crystal, symmetry, case, functional, result
ordered Mg₀.₅Hg₀.₅SnP₂, "I4̄, no. 82", electrons, HSE06 with spin–orbit coupling, maximum power factor divided by relaxation time at 300 K 2.6 ×10¹⁰ W/(m K² s); maximum power factor divided by relaxation time at 600 K 10 ×10¹⁰ W/(m K² s); maximum power factor divided by relaxation time at 900 K 23 ×10¹⁰ W/(m K² s)
BiZnSrF, "P4/nmm, no. 129", "Sn_Bi center, 1 in every 8 substituted", DFT (PBEsol), substitutional energy -0.04 eV